With r²SCAN, we obtain for Ag2 Au1 Ba6 O1 [P2_1/c] an E above hull of 61 meV atom⁻¹, a cohesive energy per atom of 3.19 eV/atom, a N(EF) of 0.62 per eV per atom, a γ_bare of 14.6 mJ/(mol K²), a density of 5.53 g/cm3 and a spin-orbit-corrected formation energy per atom of -0.770 eV/atom.
With r²SCAN, we obtain for La3NiCu [C2/m] an E above hull of 47 meV atom⁻¹, a cohesive energy per atom of 4.22 eV/atom, a N(EF) of 0.95 per eV per atom, a γ_bare of 11.25 mJ/(mol K²) and a density of 6.61 g/cm3.